DFT results

Ba-Pd-Al-Sn compound Ba2Pd4AlSn (P-3m1, trigonal) by DFT-r2SCAN => R(450 nm) 45 %, R(550 nm) 43 %, R(633 nm) 48 %, R(650 nm) 51 %
Sr-Pd-Zn-Ga compound Sr2Pd4ZnGa3 (P-4m2, tetragonal) by DFT-r2SCAN => R(450 nm) 53 %, R(550 nm) 69 %, R(633 nm) 71 %, R(650 nm) 71 %
Sr2TiNbO6 (P4/mmm) by r2SCAN+U => R(450 nm) 9 %, R(550 nm) 5 %, R(633 nm) 1 %, R(650 nm) 0.0 %
Ba2RhZnN (P21/m) by r2SCAN+rVV10 => R(450 nm) 41 %, R(550 nm) 39 %, R(633 nm) 40 %, R(650 nm) 41 %
palladinite (palladium monoxide) by DFT-r2SCAN => R(450 nm) 41 %, R(550 nm) 40 %, R(633 nm) 36 %, R(650 nm) 39 %
Zr-Rh-Pd compound Zr2RhPd (Pmc2_1, orthorhombic) by DFT-r2SCAN => R(450 nm) 47 %, R(550 nm) 50 %, R(633 nm) 52 %, R(650 nm) 53 %
Nb-W-Ir compound NbWIr6 (P4/mmm, tetragonal) by DFT-r2SCAN => R(450 nm) 65 %, R(550 nm) 64 %, R(633 nm) 62 %, R(650 nm) 61 %
Ca-Sn compound CaSn (Cmcm, orthorhombic) by DFT-r2SCAN => R(450 nm) 47 %, R(550 nm) 47 %, R(633 nm) 45 %, R(650 nm) 44 %
Sr2Au2BiSb (strontium gold bismuth antimonide) (P-6m2, hexagonal) by r2SCAN+rVV10 => R(450 nm) 50 %, R(550 nm) 54 %, R(633 nm) 52 %, R(650 nm) 52 %
Ca-Ag-Zn compound CaAg10Zn2 (Fmmm, orthorhombic) by DFT-r2SCAN => R(450 nm) 80 %, R(550 nm) 85 %, R(633 nm) 86 %, R(650 nm) 86 %
Zr9Mo4S (zirconium molybdenum sulfide) (P6_3/mmc, hexagonal) by DFT-r2SCAN => R(450 nm) 56 %, R(550 nm) 58 %, R(633 nm) 58 %, R(650 nm) 57 %
SrLa4Y3Se8 (strontium lanthanum yttrium selenide) (R-3m, rhombohedral) by r2SCAN+rVV10 => R(450 nm) 9 %, R(550 nm) 30 %, R(633 nm) 41 %, R(650 nm) 45 %
Ru-Ir compound Ru2Ir (Cmcm, orthorhombic) by DFT-r2SCAN => R(450 nm) 73 %, R(550 nm) 69 %, R(633 nm) 65 %, R(650 nm) 64 %
In-Al compound In5Al (P4/mmm, tetragonal) by DFT-r2SCAN => R(450 nm) 92 %, R(550 nm) 92 %, R(633 nm) 92 %, R(650 nm) 92 %
Ru-Cu-Al compound RuCuAl (Cmmm, orthorhombic) by DFT-r2SCAN => R(450 nm) 53 %, R(550 nm) 56 %, R(633 nm) 57 %, R(650 nm) 56 %
YPd2Sn2 (I4/mmm) by DFT-r2SCAN => R(450 nm) 37 %, R(550 nm) 41 %, R(633 nm) 50 %, R(650 nm) 53 %